{"formula": "tetragonal NiRuAl2 intermetallic", "sg": "I-4m2, No. 119", "xc": "PBEsol", "volume of the unit cell (8 atoms) [Å³]": 102.3, "volume per atom [Å³]": 12.79}
{"formula": "hexagonal Hf2SnP (hafnium tin phosphide)", "sg": "P63/mmc, No. 194", "xc": "r²SCAN", "unit-cell volume [Å³]": 163.8, "number of formula units Z": 2}
{"formula": "Ba3SrPd4Te4", "sg": "C2", "xc": "PBEsol", "conventional cell volume [Å³]": 670.0, "number of atoms in the cell": 24}
{"formula": "cubic BaBe12B (barium beryllium boride)", "sg": "Fm-3c, No. 226", "xc": "r²SCAN", "unit cell volume [Å³]": 1157, "number of atoms in the cell": 112}
{"formula": "NaSn2", "sg": "Fmmm", "xc": "PBE+D3(BJ)", "conventional cell volume (12 atoms) [Å³]": 318.9}
{"formula": "cubic RuNiPtAl intermetallic", "sg": "F-43m, No. 216", "xc": "PET-OMat-S (machine-learned potential)", "unit cell volume [Å³]": 220.8, "number of formula units Z": 4, "volume per atom [Å³]": 13.80}
{"formula": "tetragonal MgY2Ag intermetallic", "sg": "P4/mmm, No. 123", "xc": "LDA", "cell volume (Z = 1) [Å³]": 94.12}
{"formula": "trigonal Ag3Zn5Al3 intermetallic", "sg": "P3m1, No. 156", "xc": "r²SCAN", "unit-cell volume (11 atoms) [Å³]": 171.4}
{"formula": "Si2GeSn", "sg": "R3m", "xc": "PET-OMAD-S (machine-learned potential)", "conventional cell volume (hexagonal axes) [Å³]": 286.8, "number of atoms in the cell": 12, "volume per atom [Å³]": 23.90}
{"formula": "chalcopyrite cadmium tin arsenide", "xc": "PBEsol", "unit-cell volume (16 atoms) [Å³]": 448.7, "volume per atom [Å³]": 28.04}
{"formula": "orthorhombic CoNi5 intermetallic", "sg": "Cmmm, No. 65", "xc": "r²SCAN", "volume of the unit cell (12 atoms) [Å³]": 126.7}
{"formula": "orthorhombic barium titanate", "sg": "Cmc21, No. 36", "xc": "r²SCAN", "unit cell volume [Å³]": 547.6, "number of atoms in the cell": 40}
{"formula": "α-lithium iron phosphate", "xc": "PBEsol", "cell volume (Z = 4) [Å³]": 285.5}
{"formula": "HgGe2Bi2", "sg": "P-3m1", "xc": "r²SCAN+rVV10", "cell volume [Å³]": 156.7, "number of atoms in the cell": 5}
{"formula": "tetragonal ordered Mg0.8Cd0.2S", "sg": "I-4m2, No. 119", "xc": "PET-OMAD-S (machine-learned potential)", "volume of the conventional unit cell [Å³]": 459.2, "number of atoms in the cell": 20}
{"formula": "gamma′-NbCo3", "xc": "PBEsol", "unit cell volume [Å³]": 46.17, "number of formula units Z": 1}